alumina (P6₃/mmc); PET-OMat-S (machine-learned potential); unit cell volume (10 atoms) 93.02 Å³; volume per atom 9.302 Å³
RuLuO₄ (C2/c); r²SCAN; conventional cell volume 273.4 Å³; number of formula units Z 4
Al₃Ga₂InAs₂P₄ (Cm); GFN1-xTB (tight binding); unit cell volume 540.5 Å³; number of formula units Z 2; volume per atom 22.52 Å³
m = 7 monophosphate tungsten bronze W₇O₂₅P₂; r²SCAN+U; unit-cell volume (Z = 2) 934.3 Å³
rubidium periodate (I4₁/a); r²SCAN; cell volume (24 atoms) 457.0 Å³
Si₃C (P3m1); r²SCAN; cell volume V (Z = 3) 177.3 Å³; volume per atom 14.77 Å³
ZnAgSrSi₂ (I-4m2); OFR2; cell volume 191.4 Å³; number of atoms in the cell 10
Ni₃Ho₄Ge₁₂ (Pmm2); GGA-PBE; conventional cell volume 354.3 Å³; number of formula units Z 1; volume per atom 18.65 Å³
Ag₂SeCl₆ (R-3); rev-vdW-DF2; unit-cell volume (hexagonal axes) 637.7 Å³; number of atoms in the cell 27; volume per atom 23.62 Å³
Cr₇Ta (I4/mmm); r²SCAN; conventional cell volume (16 atoms) 195.1 Å³; volume per atom 12.19 Å³
C₈H₇NSe₂ (P2₁); r²SCAN+D4; unit cell volume 429.6 Å³; number of atoms in the cell 36
LaAgO2 (P2/c); GGA-PBEsol; volume of the conventional unit cell 142.1 Å³; number of formula units Z 2; volume per atom 17.76 Å³
HgBe4Te2Se2 (P3m1); r²SCAN; unit-cell volume (Z = 1) 194.8 Å³
Au₂Sr₂AsPO₈ (Amm2); MACE-MPA-0 (machine-learned potential); volume of the unit cell (28 atoms) 428.0 Å³
GaIr₂Nb₂Sb (I-42d); r²SCAN; cell volume V (24 atoms) 455.0 Å³
BiPd₄Ca (F-43m); r²SCAN; unit-cell volume (24 atoms) 448.1 Å³